Computed values

Task: estimate the r²SCAN result for orthorhombic PdPt5Ge2Si (Amm2, no. 38).
Answer: volume of the conventional unit cell (Z = 2) 270.9 Å³